crystal  space group  theory  result  measured
CaIrO3-type aluminum(III) oxide  No. 63  r2SCAN  density 4.14 g/cm³; energy above competing phases 294 meV/atom; cohesive energy 6.16 eV/atom  Al2O3 (phase not stated): cohesive energy = 3081.9 kJ/mol (atomization enthalpy from thermochemical formation enthalpies); Al2O3 (α-Al2O3, R-3c): density = 3.986 g/cm³ (298 K, X-ray density)
Li12Mo5O20(AsO4)  No. 1  r2SCAN  density 3.04 g/cm³; energy above competing phases 40 meV/atom; cohesive energy 5.01 eV/atom  -
LaAc2GaN3  No. 36  r2SCAN  density 8.29 g/cm³; energy above competing phases 29 meV/atom; cohesive energy 5.26 eV/atom; states at Fermi level 0.10 per eV per atom  -
zirconium diarsenide (ZrAs2)  No. 62  r2SCAN  density 6.95 g/cm³; energy above competing phases -71 meV/atom; cohesive energy 4.77 eV/atom; states at Fermi level 0.12 per eV per atom  -